{"compound": "MgTi36InSi16N18", "space_group": "P-6m2", "method": "r²SCAN", "volume of the unit cell [Å³]": 894.2, "number of formula units Z": 1}
{"compound": "AlGa3PSb3", "space_group": "Pm", "method": "GGA-PBEsol", "volume of the unit cell [Å³]": 211.8, "number of formula units Z": 1}
{"compound": "Mn2FeCo", "space_group": "F-43m", "method": "r²SCAN", "volume of the unit cell (16 atoms) [Å³]": 201.9, "volume per atom [Å³]": 12.62}
{"compound": "CaSe2", "space_group": "Cmcm", "method": "HSE06", "volume of the unit cell [Å³]": 325.2, "number of atoms in the cell": 12, "volume per atom [Å³]": 27.10}